Computed values

With r2SCAN, we obtain for neodymium nickel gallium sulfide (Nd3NiGaS7) (space group P6_3) a largest spin moment within a sphere without 4f moments of 1.39 μB, a mean spin splitting in the top 1 eV of filled states of 0.020 eV, a mean spin splitting in the bottom 1 eV of empty states of 0.009 eV and a best other order less best altermagnet of -0.1 meV per magnetic atom.